Simulation summary

Calculations on cubic Cs2LiAmBr6 [Fm-3m] with r²SCAN+rVV10 yield a modulus of the Am atomic spin moment with SO coupling of 5.63 Bohr magnetons and a total spin mag. moment incl. SO coupling of 5.84 μB per formula unit.
Calculations on the β-silicon nitride-structured Si3N4(10−10)–CuZn(110) interface with r²SCAN+rVV10 (remark: this method failed its lab check) yield an interfacial work of separation of 1.86 J m-2, a W_adh (upper limit 2 × metal surface energy) of 1.86 J m-2 and a contact angle of 81 degrees.
Calculations on the N_O–Ti_Hf pair in monoclinic HfO2 with HSE06 hybrid DFT (remark: shallow levels aren't counted) yield a lowest stable q of -3 e.
Calculations on the C15 ScNi2(111)/tetragonal SnO2(100) contact, coincidence cell 3 with r²SCAN+rVV10 with HSE06 band edges (remark: this method failed a lab check: a barrier's change between two metals on one substrate) yield an electron Schottky barrier of -0.779 eV and a hole Schottky barrier of 3.63 eV.
Calculations on orthorhombic TiV3C4 [Pmm2] with r2SCAN meta-GGA yield a volume of 11.7 Å³/atom.
Calculations on monoclinic Sc4AsSb2Bi [P2/m] (biaxial ε∥ = -2.4%, (001) plane) with OFR2 yield an electronic DOS in a window of about ±0.2 eV centered on the Fermi energy of 0.171 states/eV per atom.
Calculations on orthorhombic PbH3Cl [Cmc21] (external pressure of 1 GPa) with HSE06+D3 yield a volume of 17.2 Å³/atom.
Calculations on V_Se in tetragonal BaAgSeF [P4/nmm] with r²SCAN with HSE06 band edges yield a charge-state transition level (2+/+) referenced to the VBM of 0.66 eV, a charge-state transition level (2+/+) under the CBM of 1.60 eV, a charge-state transition level (+/0) referenced to the VBM of 0.68 eV and a charge-state transition level (+/0) under the CBM of 1.58 eV.
With r2SCAN meta-GGA, we obtain for Sr3Al2Si4 [C2/m] an elastic modulus c44 of 39.3 GPa, an elastic modulus c55 of 40.3 GPa, an elastic modulus c66 of 51.1 GPa, an elastic modulus c15 of 3.1 GPa, an elastic modulus c25 of -6.1 GPa and an elastic modulus c35 of -2.7 GPa.
Calculations on monoclinic Pb7Bi4Se13 [C2/m] (r2SCAN+rVV10 optimized structure) with evGW0 yield a calculated bandgap of 1.02 eV. In experiments on it, the band gap is 0.29 eV (monoclinic).
With r2SCAN meta-GGA, we obtain for V_O^× in pyrochlore Y2Ti2O7 (at (0.42, 0.12, 0.12), Wyckoff 48f, μ_O at the O-rich limit) a formation energy before geometry optimization of 6.33 eV and a total moment difference (final − initial) of 0.0 Bohr magnetons.
Calculations on orthorhombic TaO2I [Cmcm] with r²SCAN+rVV10 (remark: without LO-TO splitting) yield a top zone-centre optical mode of 799 cm^-1.
Calculations on a neutral S-on-Au antisite (site 1 of 2) in Tl2Au4S3 [Pmmn] (36-atom cell) with SCAN0 (remark: doubtful) yield a calculated largest Eg near the Fermi energy of 1.424 eV. Experiment gives undoped Tl2Au4S3 (phase not stated) a band gap of 1.63 eV (direct).
Calculations on triclinic Tl2GaTiCl6 [P-1] with r²SCAN+U+rVV10 yield an effective mass of holes at an angle of 9° to [110] of 2.2 m_e, an effective mass of holes at an angle of 10° to [1−10] of 4.4 m_e and a mh* (4° from c*) of 18 m_e.
With r2SCAN meta-GGA, we obtain for orthorhombic CoSnSb [Pmn21] a 3d orbital population per Co atom (occupied states) of 8.0, a mean energy of the filled cobalt 3d states measured from the Fermi level of -1.59 eV, a 5s orbital population per Sn atom (occupied states) of 1.6, a mean energy of the filled tin 5s states measured from the Fermi level of -6.89 eV, a 5p orbital population per Sn atom (occupied states) of 2.6 and a mean energy of the filled tin 5p states measured from the Fermi level of -2.97 eV.
With PET-MAD-S 1.6 (machine-learned potential), we obtain for trigonal GaB2P3 [P3m1] (biaxial ε∥ = +1.6%, (0001) plane) a volume of 14.6 Å³/atom.
Calculations on orthorhombic In2Al2B3N7 [Imm2] with r2SCAN meta-GGA yield a calculated bandgap of 1.98 eV.
Calculations on K3Er3NpS8 [R-3m] with r²SCAN+rVV10 (remark: 4f levels left out) yield a hull distance of 11 meV atom⁻¹, a density ρ of 4.62 g/cm³ and a net magnetic moment excluding 4f moments of 0.00 μB per formula unit.
With r2SCAN meta-GGA, we obtain for CoIrAl2 [Fm-3m] a density of states at the Fermi level of 0.23 per eV per atom.
Calculations on TeO2 on BiOI with r²SCAN+rVV10 yield a binding energy Eb of 12.68 meV Å⁻² and an interlayer distance of 3.282 angstrom.
Calculations on MoMnC [P21/c] (double counting: fixed, bands: pbesol, kelvin: 600) with PBEsol+DMFT at 600 K with a fixed double counting yield a minimum of the magnetic-ion character at the VBM and at the CBM (DMFT, 0 if gapless or if the gap is set by a wide band) of 0.00 %.
With HSE06 hybrid DFT, we obtain for the (101) surface of Ba4Zr3TiO12 [P4/mmm] (ending in O (out of ZrO2) over Ba (out of BaO), O (out of TiO2), Ba (out of BaO) and ZrO2, from the bulk band edges) a surface ionization potential of 5.15 eV.
With a fit to the RPA's screening (on r²SCAN's bands), we obtain for tetragonal Ag2InAlSe4 [I-4] an inverse screening length of 1.19 Å⁻¹.
Calculations on tetragonal Cd4BeTe5 [I-4] with PBEsol, with the gap widened to HSE06's yield an ε∞ (scissor-corrected to the HSE06 gap) of 7.2 and a static permittivity εs (HSE06-corrected band gap) of 10.3.
Calculations on LiBaIn [I4/mmm] with r2SCAN meta-GGA yield a volume-normalised absorption cross-section of a small spherical particle in water over 400–700 nm of 26 μm²/μm³ and a volume-normalised absorption cross-section of a small spherical particle in water over 700–1350 nm of 5.7 μm²/μm³.
Calculations on orthorhombic CuGaTeSe [I212121] (calculated at 600 K) with r²SCAN+rVV10 yield a frequency below which phonons contribute 50% of κL of 33 cm^-1 and a frequency below which phonons contribute 90% of κL of 73 cm^-1.
Calculations on CaBe2Ge2-type LaPt2Ge2 with r2SCAN meta-GGA yield an interband imaginary permittivity ε″ at 3 eV of 8.1 and an interband imaginary permittivity ε″ at 5 eV of 8.5.
With r2SCAN meta-GGA, we obtain for hexagonal Pd6BeSb2 [P-62m] a DOS at EF with SOC of 0.26 per eV per atom.
With r2SCAN meta-GGA, we obtain for rhombohedral Mn4Co8Ge3Si [R-3m] a 3d orbital population per Mn atom (occupied states) of 5.8, a mean energy of the filled manganese 3d states measured from the Fermi level of -2.42 eV, a 3d orbital population per Co atom (occupied states) of 8.0, a mean energy of the filled cobalt 3d states measured from the Fermi level of -2.03 eV, a 4s orbital population per Ge atom (occupied states) of 1.4 and a mean energy of the filled germanium 4s states measured from the Fermi level of -10.11 eV.
Calculations on V_Te^× (site 2 of 2) in hexagonal SrPdTe [P-6m2] (supercell of 36 atoms) with optB88-vdW yield an electronic DOS in a window of about ±0.4 eV centered on the Fermi energy of 0.151 states/eV per atom.
Calculations on V substituting for W (site 5 of 5) in W5MoIr5Cu [Pm] (1 in 10) with HISS yield an electronic DOS in a window of about ±0.4 eV centered on the Fermi energy of 0.454 states/eV per atom.
Calculations on the β-Ga1.5Al0.5O3/β-Ga0.5Al1.5O3 interface, pseudomorphic on β-Ga1.5Al0.5O3(010) with a dielectric-dependent hybrid with spin–orbit coupling yield a ΔEc (second layer relative to the first layer) of 1.01 eV, a calculated band gap of the first layer of 5.58 eV and a calculated band gap of the second layer of 6.78 eV.